compound	space group	system	method	result
LaPt2B (lanthanum platinum boride)	P6_222	(10-10) facet, top layer 2 Pt, then LaB and, on the other side, top layer Pt, then La2B2	r²SCAN	γ_avg 1.52 J m⁻²; mean tensile surface stress averaged over in-plane directions 1.2 N/m
CaGa2 intermetallic	P6_3/mmc	(10-10) facet, top layer Ga, then Ga and, on the other side, top layer Ca, then Ga	r²SCAN	γ_avg 1.25 J m⁻²; mean tensile surface stress averaged over in-plane directions 0.4 N/m
BaGePRh2	I4mm	(101) facet, top layer P, then Rh and, on the other side, top layer Ge, then Rh	r²SCAN	γ_avg 1.17 J m⁻²; mean tensile surface stress averaged over in-plane directions 0.9 N/m
L12 hafnium trialuminide	-	(100) facet, top layer HfAl, then 2 Al and, on the other side, top layer 2 Al, then HfAl	r²SCAN	γ_avg 1.57 J m⁻²; mean tensile surface stress averaged over in-plane directions 2.4 N/m
CdCu2GeSSe3	Cm	(110) facet, top layer a half layer of Cd, then Se	r²SCAN	γ_avg 0.51 J m⁻²; mean tensile surface stress averaged over in-plane directions -0.1 N/m
LaCu7O12	Im-3	(211) surface, ending in O over LaCu3 and, on the other side, ending in O over O and O	r²SCAN	γ_avg 1.41 J m⁻²; mean tensile surface stress averaged over in-plane directions -0.1 N/m
η-Ni2OTi4	-	(100) facet, top layer Ti2O2, then 2 Ni and, on the other side, top layer 2 Ni, then Ti	r²SCAN	γ_avg 2.43 J m⁻²; mean tensile surface stress averaged over in-plane directions 2.4 N/m
TlMo6S8	R-3	(10-11) surface, ending in Tl over S and, on the other side, ending in S over Mo	r²SCAN	γ_avg 0.36 J m⁻²; mean tensile surface stress averaged over in-plane directions 0.3 N/m
YSc5In6	Immm	(001) surface, ending in Sc2In2 over Sc2In2 and, on the other side, ending in YScIn2 over Sc2In2	r²SCAN	γ_avg 1.00 J m⁻²; mean tensile surface stress averaged over in-plane directions 2.0 N/m
MgGaMoO4 (magnesium gallium molybdenum oxide)	Imma	(110) facet, top layer a half layer of Ga, then MgMoO4	r2SCAN+U	γ_avg 1.62 J m⁻²; occupied surface-state level above the bulk VBM 0.58 eV; depth of empty surface states below the conduction band minimum 0.98 eV; mean tensile surface stress averaged over in-plane directions 0.8 N/m
GeLa8S4Se3	R-3m	(10-11) facet, top layer 4 La, then GeSeS2 and, on the other side, top layer Se2S2, then 4 La	r2SCAN+rVV10	γ_avg 1.47 J m⁻²; mean tensile surface stress averaged over in-plane directions -0.4 N/m
SrTi4O8 (strontium titanium oxide)	P-1	(100) facet, top layer 2 O, then 2 Ti and, on the other side, top layer 2 O, then SrTi2	r2SCAN+U	γ_avg 0.95 J m⁻²; mean tensile surface stress averaged over in-plane directions 0.2 N/m
ordered AgGaTe1.5Se0.5	C2	(110) facet, top layer Ag, then Te and, on the other side, top layer Te, then Ga, Te and Ga	r2SCAN+rVV10	γ_avg 0.42 J m⁻²; mean tensile surface stress averaged over in-plane directions 0.3 N/m
HfTaCr4 intermetallic	F-43m	(111) facet, top layer 3 Cr, then Ta and, on the other side, top layer Hf, then Cr	r²SCAN	γ_avg 3.43 J m⁻²; mean tensile surface stress averaged over in-plane directions 2.8 N/m
Y4Pd3Si	Pmm2	(011) surface, ending in Y over Pd and Pd and, on the other side, ending in Y over Pd and Si	r²SCAN	γ_avg 1.48 J m⁻²; mean tensile surface stress averaged over in-plane directions 1.0 N/m
anti-Th3P4-type As3Yb4	-	(110) facet, top layer a half layer of As, then YbAs	r2SCAN+rVV10	γ_avg 1.36 J m⁻²; mean tensile surface stress averaged over in-plane directions 0.0 N/m